Formula; Symmetry; Case; Theory; Result
rubidium thallium bismuth fluoride (Rb4Tl5Bi3F18); P3; -; PBEsol; crystallographic density D_x 6.08 g/cm³
barium protactinium tantalum oxide (BaPaTaO6); P-6c2; -; HSE06; calculated E_g^dir 5.36 eV
KCrO2 (potassium chromite); P63mc; -; PBE; net magnetization 0.0 μB per atom
thorium chromium silicide (ThCr2Si2); I4/mmm; -; PBE; ΔE_f -0.5 eV atom⁻¹
SrLa3Si4; Amm2; species: O2; r2SCAN; "exothermicity of the O2 uptake reaction 10.97 eV per molecule; first-step O2 uptake by mass 2.6 %"
Mo2S2SeTe; P3m1; -2% biaxial strain in the (0001) plane; HSE06; calculated energy gap 0.9 eV
Pb3Br2Cl4; P212121; -; HSE06; calculated E_g^dir 4.63 eV
TlYS2; R-3m; -; r2SCAN; low-frequency dielectric constant 23